BaTcO<sub>3</sub> [Pm-3m], transition: Néel | HSE06 fit to orders | MFA antiferromagnetic ordering temperature T_N by total-energy mapping with the HSE06 hybrid functional 1304 K | HSE06 Weiss constant from a fit to ordered spin states -1711 K | width of the magnon spectrum from mapping HSE06 energies of magnetic orders onto a spin model 222 meV | magnon velocity from HSE06 energy mapping 72.3 km/s